First-principles data

Q: What does r2SCAN+rVV10 give for RbYbGaTe3 [Cmcm, no. 63]?
A: The total spin moment is 0.22 μB per formula unit.